1. ZnBi2O6 (space group P-31m): r2SCAN (remark: without LO-TO splitting) highest zone-center phonon 557 cm⁻¹
2. Os2B3 (space group P63/mmc): r2SCAN mean Bader basin volume (Os) 14.0 Å³, mean Bader basin volume (B) 6.6 Å³
3. AuHf2C (space group Cmcm): r2SCAN states at the Fermi level per eV per atom of its element (Hf 5d) 0.73, states at the Fermi level per eV per atom of its element (Au 5d) 0.090, states at the Fermi level per eV per atom of its element (C 2p) 0.11
4. Ni2NaIO6 (space group R3): r²SCAN+U field gradient Vzz (Na) 0.55 ×10²¹ V/m², field gradient's asymmetry (Na) 0.00, quadrupole coupling size (Na) 1.37 MHz, highest NQR line (Na) 0.686 MHz, field gradient Vzz (I) 0.93 ×10²¹ V/m², field gradient's asymmetry (I) 0.00
5. Ag2NO3Br (space group Pnma), Cl dopant on an O site, Wyckoff 4c, x = 0.29, y = 0.25, z = 0.71, at equilibrium with the competing phases the host would decompose into: r²SCAN with HSE06 band edges (remark: By its imaginary polar vibration the perfect crystal would distort at 0 K, and these numbers are for the undistorted form) formation energy with Fermi level at valence band top (charge +1) 1.76 eV, formation energy with Fermi level at valence band top (charge -1) 3.10 eV
6. ZnRhSc4 (space group F-43m): r2SCAN electrons per atom (filled shells, Sc 3d) 1.9, band centre from the Fermi level (filled shells, Sc 3d) -1.42 eV, electrons per atom (filled shells, Rh 4d) 8.5, band centre from the Fermi level (filled shells, Rh 4d) -2.94 eV, electrons per atom (filled shells, Zn 3d) 9.9, band centre from the Fermi level (filled shells, Zn 3d) -7.10 eV
7. Hg2SrF8 (space group I422): r2SCAN mean Bader basin volume (Sr) 16.6 Å³, mean Bader basin volume (Hg) 16.5 Å³, mean Bader basin volume (F) 15.7 Å³
8. Pt3Ir2V3 (space group Immm): r2SCAN states at the Fermi level 0.63 per eV per atom